{"formula": "Fe6SiB2", "sg": "Immm, No. 71", "xc": "r²SCAN", "log moment slope with log volume": 1.21, "hydrostatic bulk modulus [GPa]": 182}
{"formula": "WNiLa3O6S3", "sg": "P63/m, No. 176", "xc": "r²SCAN", "log moment slope with log volume": 0.47, "hydrostatic bulk modulus [GPa]": 113}